Task: estimate the r2SCAN+rVV10 result for a vertical BiBrTe/WSe$_2$ heterostructure of monolayers.
Answer: interface binding energy 13.98 meV/Å^2 and d$_{interlayer}$ 3.663 angstrom

Q: What does r2SCAN+rVV10 give for Mo0.75W0.25Te2 on HfSe2?
A: The interface binding energy is 15.48 meV/Å^2, the d$_{interlayer}$ is 3.676 angstrom and the interlayer dipole step is -0.125 eV.